Simulation summary

compound  symmetry  theory  remark  total magnetic moment per formula unit [μB]
IrNiSr₂O₆  R-3  r2SCAN+U  -  0.00
PbO  R-3  PBE  -  0.00
BeSiAs₂O₈  P-4  r2SCAN  -  0.00
Pt₂LuSi  Pnma  r2SCAN  -  0.00
Nb3O7F  Cm  HSE06  -  0.00
Ti₃ZnN₂  P6₃/mmc  r2SCAN  -  0.00
PtNi₂Co₃  C2/m  r2SCAN  -  7.48
MnAsPO₆  P312  LDA+U  another spin order may be lower  5.00